First-principles data

formula; theory; remark; calculated bandgap [eV]
CaAl2Si2-type As₂BaMg₂; GGA-PBE; doubtful: the cell isn't fully relaxed; 1.09